Calculated properties

Q: What does HSE06 give for CsRbAgSb [P2₁/m]?
A: The conventional cell volume (Z = 2) is 327.2 Å³.

Q: What does PBEsol give for ZrPtSi [F4̄3m]?
A: The cell volume (12 atoms) is 223.8 Å³.

Q: What does r2SCAN+rVV10 give for LiMn₃Br₈ [R3̄m]?
A: The unit cell volume (hexagonal axes) is 922.3 Å³, the number of formula units Z is 3 and the volume per atom is 25.62 Å³.

Task: estimate the PBEsol result for MnGa₂ [P6/mmm].
Answer: cell volume V (3 atoms) 43.68 Å³ and volume per atom 14.56 Å³

Task: estimate the r2SCAN+rVV10 result for YFeF₆ [C2/m].
Answer: cell volume V 207.8 Å³, number of formula units Z 2 and volume per atom 12.99 Å³

Task: estimate the r²SCAN result for TcIr3Al4 [Pmmm].
Answer: volume of the unit cell 107.9 Å³ and number of formula units Z 1

Q: What does PBE give for wurtzite gallium arsenide [P6₃mc]?
A: The unit cell volume (4 atoms) is 95.89 Å³ and the volume per atom is 23.97 Å³.

Task: estimate the r2SCAN+U result for Cu2Cr2GeO6 [C2/m].
Answer: unit cell volume 256.3 Å³ and number of formula units Z 2

Task: estimate the vdW-DF-cx result for Ca₄Zn₂Te₃ [P3̄m1].
Answer: cell volume (Z = 1) 253.3 Å³ and volume per atom 28.14 Å³

Task: estimate the r²SCAN result for LuMg2Cr3S8 [R-3m].
Answer: conventional cell volume (hexagonal axes) 837.9 Å³ and number of atoms in the cell 42

Task: estimate the OFR2 result for TiCo₂Al₃ [P4/mmm].
Answer: unit cell volume 76.19 Å³ and number of atoms in the cell 6

Q: What does PBEsol give for Al₂SnO₅ [Pnma]?
A: The volume of the unit cell (32 atoms) is 376.2 Å³.

Q: What does r2SCAN+rVV10 give for Cs₃TeI [Pm3̄m]?
A: The unit cell volume is 371.8 Å³, the number of atoms in the cell is 5 and the volume per atom is 74.35 Å³.

Q: What does r2SCAN+rVV10 give for Ra₂BiI [R3̄m]?
A: The unit cell volume (hexagonal axes, Z = 3) is 603.1 Å³.

Q: What does PBEsol give for In2NAs [P3m1]?
A: The unit cell volume (4 atoms) is 84.73 Å³.

Q: What does MACE-MPA-0 (machine-learned potential) give for BaAl₂TiO₆ [P4/mmm]?
A: The unit cell volume is 106.5 Å³, the number of formula units Z is 1 and the volume per atom is 10.65 Å³.

Task: estimate the PET-MAD-S 1.6 (machine-learned potential) result for La₆Cu₂SiGeSe₁₄ [P3].
Answer: unit cell volume 619.1 Å³, number of formula units Z 1 and volume per atom 25.80 Å³

Q: What does rev-vdW-DF2 give for tungsten hexachloride [Im3̄m]?
A: The cell volume V is 478.9 Å³, the number of atoms in the cell is 14 and the volume per atom is 34.21 Å³.

Task: estimate the OFR2 result for ordered Hf₁.₅Ti₀.₅Ge [Fmm2].
Answer: conventional cell volume 435.4 Å³, number of atoms in the cell 24 and volume per atom 18.14 Å³

Q: What does PBEsol give for FeCoCdPb [P4mm]?
A: The unit cell volume (Z = 1) is 64.63 Å³.

Q: What does LDA give for palladium monosilicide [Pm3̄m]?
A: The volume of the conventional unit cell is 27.22 Å³ and the number of atoms in the cell is 2.

Q: What does r2SCAN+rVV10 give for SnGeO₂ [P4/nmm]?
A: The volume of the unit cell is 122.9 Å³ and the number of formula units Z is 2.

Q: What does optPBE-vdW give for BaSr₃Cd₄Bi₄S₂ [Amm2]?
A: The volume of the unit cell is 928.2 Å³, the number of formula units Z is 2 and the volume per atom is 33.15 Å³.

Q: What does r²SCAN give for TiGeO4 [P-421m]?
A: The cell volume is 118.4 Å³, the number of atoms in the cell is 12 and the volume per atom is 9.870 Å³.